Tl2Ag2Mo9Se11 (space group C2/c), temperature: 300
functional: r²SCAN
share of the heat-carrying phonons' scattering that is by four-phonon collisions at 300 K by the Boltzmann equation in r2SCAN: 22.5 %
free path beyond which half of the heat is carried at 300 K by the Boltzmann equation in r2SCAN: 1.6 nm